At the GGA-PBE level, rhombohedral B₂CaO₆Sn in R-3 shows a volume of the unit cell (hexagonal axes) of 341.1 Å³, a number of atoms in the cell of 30 and a volume per atom of 11.37 Å³. At the r²SCAN level, ScAuGa in P-6m2 shows a volume of the unit cell (6 atoms) of 109.9 Å³. At the GGA-PBE level, monoclinic Ga₅P₄Sb in Cm shows a volume of the unit cell (20 atoms) of 451.9 Å³. According to r²SCAN, CuAsF6 in Fm-3m has a volume of the unit cell (32 atoms) of 471.0 Å³ and a volume per atom of 14.72 Å³. According to HSEsol, NaGaGeSe4 in I-4 has a volume of the unit cell (14 atoms) of 371.0 Å³ and a volume per atom of 26.50 Å³. At the r2SCAN+rVV10 level, tetragonal Cd₃F₇Sb₃Sr₅ in P4/nmm shows a volume of the unit cell (36 atoms) of 751.0 Å³. According to MACE-MPA-0 (machine-learned potential), tetragonal Br₂Cs₄O in I4/mmm has a volume of the unit cell (14 atoms) of 614.9 Å³. According to optB88-vdW, orthorhombic GeO in Pnma has a volume of the unit cell (Z = 4) of 134.1 Å³. According to GGA-PBE, monoclinic NbTaW₂ in P2/m has a volume of the unit cell of 68.19 Å³ and a number of atoms in the cell of 4. According to PET-OMAD-S (machine-learned potential), tetragonal Cu₂LiSe₄V in P-42m has a volume of the unit cell (8 atoms) of 183.6 Å³. At the PET-OMat-S (machine-learned potential) level, tetragonal Mo₅NbTaTi in I4mm shows a volume of the unit cell of 261.3 Å³ and a number of atoms in the cell of 16. According to HISS, rhombohedral LaNiSi₂ in R-3m has a volume of the unit cell (hexagonal axes, Z = 3) of 215.8 Å³ and a volume per atom of 17.99 Å³. According to r²SCAN, Zn4TaNbN6 in C2 has a volume of the unit cell (24 atoms) of 297.2 Å³ and a volume per atom of 12.38 Å³. According to r²SCAN, AgGeSbSe3 in Cc has a volume of the unit cell (24 atoms) of 615.4 Å³. At the r2SCAN0 level, tetragonal Br₂ClIn₂Rb in I4/mmm shows a volume of the unit cell of 439.7 Å³ and a number of atoms in the cell of 12. At the r²SCAN level, tetragonal Ba₂FrNb₃O₁₀ in P4/mmm shows a volume of the unit cell (Z = 1) of 251.8 Å³. According to PET-MAD-S 1.6 (machine-learned potential), orthorhombic C₂Mo₃N₂Nb in Pmm2 has a volume of the unit cell of 84.08 Å³ and a number of atoms in the cell of 8. At the SevenNet-l3i5 (machine-learned potential) level, Al2InGaO6 in R3 shows a volume of the unit cell (hexagonal axes) of 300.3 Å³ and a number of formula units Z of 3. At the r2SCAN+D4 level, monoclinic C₂₆H₁₆S₂ in P2/c shows a volume of the unit cell (Z = 2) of 905.9 Å³. At the r2SCAN+rVV10 level, monoclinic As₅LaW₂ in P2₁/m shows a volume of the unit cell (16 atoms) of 342.6 Å³ and a volume per atom of 21.41 Å³. According to MACE-MPA-0+D3(BJ) (machine-learned potential), monoclinic S₂SeY₂ in C2/m has a volume of the unit cell (Z = 4) of 521.5 Å³. According to HSE, tetragonal CrNb₈ in I4/mmm has a volume of the unit cell of 308.3 Å³ and a number of formula units Z of 2. According to SevenNet-l3i5 (machine-learned potential), orthorhombic Cr₅Si in Cmmm has a volume of the unit cell (12 atoms) of 140.4 Å³. According to r2SCAN+rVV10, monoclinic CsGaTe₂ in C2/c has a volume of the unit cell of 634.2 Å³ and a number of atoms in the cell of 16. According to RPBE+D3, zinc blende SZn has a volume of the unit cell (8 atoms) of 156.7 Å³ and a volume per atom of 19.58 Å³. At the revPBE level, SrMgF4 in P21 shows a volume of the unit cell of 1046 Å³, a number of formula units Z of 12 and a volume per atom of 14.53 Å³. According to vdW-DF-cx, orthorhombic CSiSn in Imm2 has a volume of the unit cell of 206.6 Å³ and a number of atoms in the cell of 12. According to r²SCAN, Pu2C3-type C₃Lu₂ has a volume of the unit cell (40 atoms) of 506.0 Å³. At the r²SCAN level, orthorhombic La₂N₄SrTh in Fmm2 shows a volume of the unit cell of 592.0 Å³, a number of atoms in the cell of 32 and a volume per atom of 18.50 Å³. At the HSE level, tetragonal Ca₅Cd in P4/mmm shows a volume of the unit cell (Z = 1) of 232.6 Å³. At the r2SCAN+rVV10 level, C20H12FeN8Pt in P-1 shows a volume of the unit cell of 453.6 Å³, a number of atoms in the cell of 42 and a volume per atom of 10.80 Å³. At the r2SCAN+rVV10 level, tetragonal Ni₅PSi in P4/mmm shows a volume of the unit cell (7 atoms) of 75.79 Å³ and a volume per atom of 10.83 Å³.